We ran DFT (r2SCAN) on FePd3Pt4 (#12) and found that its Fe atomic magnetic moment μ(Fe) is 3.49 Bohr magnetons.
We ran DFT (LDA) on CoPd2Al3 (P4/mmm) and found that its cell volume per atom is 12.9 Å³ per atom.
When Na2Cu(CO3)(SO4) (#11) is calculated with r2SCAN with spin–orbit coupling, the copper orbital moment m_orb for the [1 0 0.82] spin direction is 0.026 Bohr magnetons and the copper orbital moment m_orb for the [1 0 −0.41] spin direction is 0.028 Bohr magnetons.
When the 189Os Mössbauer spectrum of HfOsGe (P-62m) is calculated with DFT (r2SCAN), the δ(Os) relative to the ¹⁸⁹Ir source is 0.36 mm/s.
When GdCd3 (#194) is calculated with DFT (r2SCAN), the average Bader volume per Gd atom is 19.8 Å3 and the average Bader volume per Cd atom is 24.9 Å3.
When Pr4Pd10In21 (#12) is calculated with DFT (r2SCAN), the praseodymium 5d occupation number per atom is 2.3, the centroid of the occupied Pr 5d PDOS (E_F = 0) is -2.30 eV, the palladium 4d occupation number per atom is 9.3, the centroid of the occupied Pd 4d PDOS (E_F = 0) is -3.34 eV, the indium 5s occupation number per atom is 1.1 and the centroid of the occupied In 5s PDOS (E_F = 0) is -5.79 eV.
We ran r2SCAN with spin–orbit coupling on p-type conduction in CuSi2P3 (#9) (remark: The undoped crystal's own electrons and holes change the coefficient by 10 μV/K or more up to 10¹⁸ per cm³ at 600 K and up to 10¹⁹ at 900 K, and the second set's often at heavier doping and lower temperature too. Those values, of which some even have their sign reversed, hang on the gap, and on giving electrons and holes the same relaxation time. r2SCAN usually makes a gap too narrow. HSE06 gives these bands a gap of 0.98 eV) and found that its 300 K Seebeck coefficient when doped to 1e+18 carriers per cubic centimeter is 548 μV K⁻¹, its 300 K Seebeck coefficient when doped to 1e+19 carriers per cubic centimeter is 352 μV K⁻¹, its 300 K Seebeck coefficient when doped to 1e+20 carriers per cubic centimeter is 167 μV K⁻¹ and its 300 K Seebeck coefficient when doped to 1e+21 carriers per cubic centimeter is 31 μV K⁻¹.
When Sr2ScTaO6 (C2/m) is calculated with DFT (r2SCAN), the E(VB) − E(VB−1) is 0.07 eV.
When Sr2PdRhN2 (#47) is calculated with DFT (r2SCAN), the palladium 4d occupation number per atom is 8.9, the centroid of the occupied Pd 4d PDOS (E_F = 0) is -3.31 eV, the rhodium 4d occupation number per atom is 8.0, the centroid of the occupied Rh 4d PDOS (E_F = 0) is -2.33 eV, the nitrogen 2p occupation number per atom is 4.3 and the centroid of the occupied N 2p PDOS (E_F = 0) is -3.79 eV.
When cubic Bi4Ge3O12(100) on a SiO2(001) [I-42d] substrate is calculated with r2SCAN+rVV10, the minimum interfacial distance is 1.60 Å.
We ran hybrid DFT (HSE06) on the C14H12N4PbS2 (100) surface (#7) (terminated by H over half a layer of C, N, H (out of HS) and C, from the bulk band edges) and found that its valence band maximum below the vacuum level is 6.48 eV.
We ran r2SCAN+U shifted to the HSE06 gap on Ag4Ni3Sb2O10 (#12) and found that its calculated blueshift of the absorption onset from the bandgap is 1.38 eV, its direct absorption onset at α = 10 μm⁻¹ is 4.36 eV, its linear absorption coefficient (direct transitions, 589 nm) is 0.00 per μm and its photovoltaic efficiency limit of a 0.5 μm film from direct optical transitions is 2.0 %.
We ran QSGW on calcia and found that its calculated lowest direct band-gap energy E_dir is 7.900 eV. In experiments on it, the smallest direct gap is 6.88 eV (NaCl type, single crystal, 2 K, direct gap at X point).
We ran hybrid DFT (HSE06) on LaInCu2O4 (P-3m1) (on the lattice of LaYCu2O4) and found that its nearest-neighbor distance averaged over all atoms is 1.964 Å and its mean In-site bond distance (CN = 6) is 2.311 Å.
We ran PBEsol+DMFT on PdAgCuS4 (#74) (at 1.5 GPa) and found that its largest long-lived d-shell local moment in the paramagnetic state is 0.039 Bohr magnetons, its highest instantaneous on-site magnetic moment of the d electrons is 0.993 Bohr magnetons and its mass enhancement m*/m is 1.020.
We ran hybrid DFT (HSE06) on AlB2-type scandium diboride (+3% uniaxial strain along [0001]) and found that its lowest ω_opt(Γ) (< 0 if imaginary) is 392.1 cm^-1.
When YBiIrSe5 (C2/m) is calculated with r2SCAN+rVV10, the enthalpy of formation is -0.87 eV per atom.
When Na2Ta2(P2O7)3 (#176) is calculated with DFT (r2SCAN), the hull distance is 0.0 meV/atom, the cohesive energy per atom is 5.73 eV per atom, the ρ is 3.41 g/cm3 and the ΔH_f (incl. SOC) is -2.564 eV per atom.
When scandium carbodiimide (#167) (at 600 K) is calculated with DFT (r2SCAN), the 50% quantile of the κ_L-weighted phonon frequency distribution for a 100 nm grain size is 93 cm^-1 and the 90% quantile of the κ_L-weighted phonon frequency distribution for a 100 nm grain size is 294 cm^-1.
We ran DFT (r2SCAN) on Ca3PdCu8 (#160) and found that its Drude plasma frequency is 4.08 eV, its √⟨v_F²⟩ is 5.01 ×10⁵ m/s, its ρ_0λ product is 16.7 ×10⁻¹⁶ Ω m², its ω_p,min is 3.84 eV, its ω_p,max is 4.20 eV and its product of bulk resistivity and mean free path (ρ_0λ) along the optimal axis is 15.1 ×10⁻¹⁶ Ω m².
We ran DFT (r2SCAN) on LaNiMn2N3 (#139) and found that its total magnetic moment per atom is 0.01 Bohr magnetons per atom.
We ran DFT (r2SCAN) on La2YbRhO6 (#14) and found that its width of the fully spin-polarized energy window below the VBM is 0.02 eV and its energy separation between the spin-up and spin-down conduction band minima is 1.79 eV.
We ran DFT (r2SCAN) on In3GaN4 (#8) (at 300 K) and found that its lattice thermal conductivity (k_L) is 57 W/mK, its isotopically pure lattice thermal conductivity is 58 W/mK, its lattice thermal conductivity including grain-boundary scattering (100 nm grains) is 20 W/mK, its lattice thermal diffusivity is 26 mm²/s, its heat capacity at constant volume (C_v) is 2.19 MJ/(m³ K) and its heat-capacity-weighted mean anharmonic linewidth relative to frequency (%) is 0.32.
We ran r2SCAN with spin–orbit coupling on electrons in Ba6Te2Se3S (C2/m) and found that its 600 K Seebeck coefficient when doped to 1e+18 carriers per cubic centimeter is -586 μV K⁻¹, its 600 K Seebeck coefficient when doped to 1e+19 carriers per cubic centimeter is -389 μV K⁻¹, its 600 K Seebeck coefficient when doped to 1e+20 carriers per cubic centimeter is -200 μV K⁻¹ and its 600 K Seebeck coefficient when doped to 1e+21 carriers per cubic centimeter is -60 μV K⁻¹.